Compound	Symmetry	Method	Remark	Result
Ca₂AgSi₃	Fmmm	r2SCAN with spin–orbit coupling	The undoped crystal's own electrons and holes change the coefficient by 10 μV/K or more up to 10²¹ per cm³ at 300 K, up to 10²¹ at 600 K and up to 10²¹ at 900 K, and the second set's often at heavier doping and lower temperature too. Those values, of which some even have their sign reversed, hang on the overlap, and on giving electrons and holes the same relaxation time. r2SCAN can close a real gap. HSE06 gives these bands no gap	thermopower S (undoped, c direction, 300 K) -13 uV/K; thermopower S (undoped, c direction, 600 K) -24 uV/K; thermopower S (undoped, c direction, 900 K) -33 uV/K
Y3Pd2Si3	Cmcm	HSE06 with spin–orbit coupling	-	intrinsic thermopower at 300 K 3 uV/K; intrinsic thermopower at 600 K 6 uV/K; intrinsic thermopower at 900 K 11 uV/K
Ag₂InBSe₄	I-4	HSE06 with spin–orbit coupling	-	Seebeck coefficient S_a of the undoped material at 900 K -564 uV/K; thermopower S (undoped, c direction, 900 K) -711 uV/K
Mo₃Te₂S₄	P3m1	r2SCAN with spin–orbit coupling	The undoped crystal's own electrons and holes change the coefficient by 10 μV/K or more up to 10²⁰ per cm³ at 300 K, up to 10²¹ at 600 K and up to 10²¹ at 900 K, and the second set's often at heavier doping and lower temperature too. Those values, of which some even have their sign reversed, hang on the overlap, and on giving electrons and holes the same relaxation time. r2SCAN can close a real gap. HSE06 gives these bands no gap	intrinsic thermopower at 300 K 10 uV/K; intrinsic thermopower at 600 K 0 uV/K; intrinsic thermopower at 900 K -9 uV/K
GeSeS	Pmm2	r2SCAN with spin–orbit coupling	The undoped crystal's own electrons and holes change the coefficient by 10 μV/K or more up to 10¹⁸ per cm³ at 300 K, up to 10¹⁹ at 600 K and up to 10²⁰ at 900 K, and the second set's often at heavier doping and lower temperature too. Those values, of which some even have their sign reversed, hang on the gap, and on giving electrons and holes the same relaxation time. r2SCAN usually makes a gap too narrow. HSE06 gives these bands a gap of 0.92 eV	thermopower S (undoped, c direction, 300 K) -602 uV/K; thermopower S (undoped, c direction, 600 K) -399 uV/K; thermopower S (undoped, c direction, 900 K) -347 uV/K
marcasite-type ruthenium diarsenide	Pnnm	r2SCAN with spin–orbit coupling	The undoped crystal's own electrons and holes change the coefficient by 10 μV/K or more up to 10¹⁸ per cm³ at 600 K and up to 10²⁰ at 900 K, and the second set's often at heavier doping and lower temperature too. Those values hang on the gap, and on giving electrons and holes the same relaxation time. r2SCAN usually makes a gap too narrow. HSE06 gives these bands a gap of 0.97 eV	thermopower S (undoped, c direction, 300 K) 220 uV/K; thermopower S (undoped, c direction, 600 K) -18 uV/K; thermopower S (undoped, c direction, 900 K) -90 uV/K
ordered GeTe₀.₅Se₀.₅	R3m	r2SCAN with spin–orbit coupling	The undoped crystal's own electrons and holes change the coefficient by 10 μV/K or more up to 10¹⁸ per cm³ at 300 K, up to 10¹⁹ at 600 K and up to 10²⁰ at 900 K, and the second set's often at heavier doping and lower temperature too. Those values, of which some even have their sign reversed, hang on the gap, and on giving electrons and holes the same relaxation time. r2SCAN usually makes a gap too narrow. HSE06 gives these bands a gap of 0.30 eV	Seebeck coefficient S_a of the undoped material at 300 K -33 uV/K; Seebeck coefficient S_a of the undoped material at 600 K -52 uV/K; Seebeck coefficient S_a of the undoped material at 900 K -61 uV/K; thermopower S (undoped, c direction, 300 K) -243 uV/K; thermopower S (undoped, c direction, 600 K) -185 uV/K; thermopower S (undoped, c direction, 900 K) -162 uV/K
Ca₂Ir₂Si	C2/c	r2SCAN with spin–orbit coupling	The undoped crystal's own electrons and holes change the coefficient by 10 μV/K or more up to 10²¹ per cm³ at 300 K, up to 10²¹ at 600 K and up to 10²¹ at 900 K, and the second set's often at heavier doping and lower temperature too. Those values, of which some even have their sign reversed, hang on the overlap, and on giving electrons and holes the same relaxation time. HSE06 gives these bands no gap	intrinsic thermopower at 300 K -9 uV/K; intrinsic thermopower at 600 K -16 uV/K; intrinsic thermopower at 900 K -20 uV/K